Simulation summary

With vdW-DF, we obtain for ScPb₂TaO₆ (Amm2) a volume of the conventional unit cell (Z = 2) of 293.4 Å³.

With r2SCAN+rVV10, we obtain for SrBe₂P₂ (I4/mmm) a volume of the conventional unit cell (Z = 2) of 166.9 Å³.

With PBE, we obtain for bcc Mo a volume of the conventional unit cell of 31.53 Å³, a number of atoms in the cell of 2 and a volume per atom of 15.76 Å³.

Calculations on MgAgPdAl₂ (P1̄) with PBEsol yield a volume of the conventional unit cell (10 atoms) of 164.7 Å³ and a volume per atom of 16.47 Å³.

With GAM, we obtain for L12 FePd₃ a volume of the conventional unit cell (4 atoms) of 61.33 Å³.

With HSE06, we obtain for AlTiTaO₆ (P4₂nm) a volume of the conventional unit cell (18 atoms) of 184.8 Å³.

With r²SCAN, we obtain for PdCu3Au4 (P4/mmm) a volume of the conventional unit cell (8 atoms) of 119.4 Å³.

Calculations on Ni₅Sb (Cmmm) with PBEsol yield a volume of the conventional unit cell of 140.6 Å³ and a number of atoms in the cell of 12.

With PBEsol, we obtain for Ag₂GeS₃ (Imm2) (remark: doubtful: it relaxed to a cell whose proportions differ from the given one's by over 8%) a volume of the conventional unit cell (Z = 2) of 259.1 Å³.

With OFR2, we obtain for W₂SiC (Imm2) a volume of the conventional unit cell (Z = 2) of 101.7 Å³.

Calculations on Ge₂SiC (P3m1) with GFN1-xTB (tight binding) yield a volume of the conventional unit cell of 72.58 Å³ and a number of atoms in the cell of 4.

With r²SCAN, we obtain for HfZr2TiO8 (Cm) a volume of the conventional unit cell of 324.5 Å³ and a number of formula units Z of 2.

Calculations on YZn5 (P6/mmm) with rSCAN yield a volume of the conventional unit cell (6 atoms) of 98.51 Å³ and a volume per atom of 16.42 Å³.

Calculations on BaMg₆Al₂ (P4/mmm) with vdW-DF-cx yield a volume of the conventional unit cell of 227.0 Å³ and a number of formula units Z of 1.

With LDA, we obtain for ScB₃N₄ (Pmm2) a volume of the conventional unit cell (8 atoms) of 79.28 Å³.

Calculations on Cs₂SiClBr₅ (I4mm) with HSE06 yield a volume of the conventional unit cell of 640.6 Å³, a number of formula units Z of 2 and a volume per atom of 35.59 Å³.

Calculations on (P₄S₄)(NH₃)₂ (P1) with r2SCAN+D4 yield a volume of the conventional unit cell of 265.9 Å³ and a number of formula units Z of 1.

Calculations on Rb₂PtCl₄ (P4/mmm) with r2SCAN+rVV10 yield a volume of the conventional unit cell of 217.8 Å³ and a number of atoms in the cell of 7.

With r²SCAN, we obtain for RuNb₂O₆ (P2₁) a volume of the conventional unit cell (18 atoms) of 199.6 Å³.

Calculations on BaNi₂Cu₃ (P6/mmm) with r²SCAN yield a volume of the conventional unit cell of 93.54 Å³ and a number of atoms in the cell of 6.

With PET-OMat-S (machine-learned potential), we obtain for NiS (Fm-3m) a volume of the conventional unit cell (8 atoms) of 105.6 Å³.

With HSE12s, we obtain for Li₂CaOTe (P4/mmm) a volume of the conventional unit cell (5 atoms) of 86.38 Å³.

With r²SCAN, we obtain for KMo₂As₂ (I4/mmm) a volume of the conventional unit cell (10 atoms) of 222.3 Å³.

With Stillinger-Weber (force field), we obtain for Cd₃SeTe₂ (Imm2) a volume of the conventional unit cell of 381.2 Å³, a number of formula units Z of 2 and a volume per atom of 31.76 Å³.

Calculations on PtPd₂ (Cmcm) with PET-OMat-S (machine-learned potential) yield a volume of the conventional unit cell (12 atoms) of 184.1 Å³.

Calculations on Al₂Se₂Te (Immm) with LDA yield a volume of the conventional unit cell of 233.4 Å³, a number of atoms in the cell of 10 and a volume per atom of 23.34 Å³.

With r2SCAN+U, we obtain for alpha-MnSO₄ a volume of the conventional unit cell of 291.4 Å³ and a number of atoms in the cell of 24.

With PBEsol, we obtain for MgZn₃S₂Se₂ (Fmm2) a volume of the conventional unit cell (32 atoms) of 691.7 Å³.

With r²SCAN, we obtain for Pt₂TiSi (Pnma) a volume of the conventional unit cell of 243.2 Å³ and a number of atoms in the cell of 16.

With r2SCAN+rVV10, we obtain for CsHf8N10 (P21/m) a volume of the conventional unit cell (Z = 2) of 547.6 Å³.

With r²SCAN, we obtain for CeGa2Al2 (I4/mmm) a volume of the conventional unit cell of 197.8 Å³, a number of atoms in the cell of 10 and a volume per atom of 19.78 Å³.

Calculations on Fe₃Ni₂N (C2/m) with r²SCAN yield a volume of the conventional unit cell of 126.7 Å³, a number of atoms in the cell of 12 and a volume per atom of 10.56 Å³.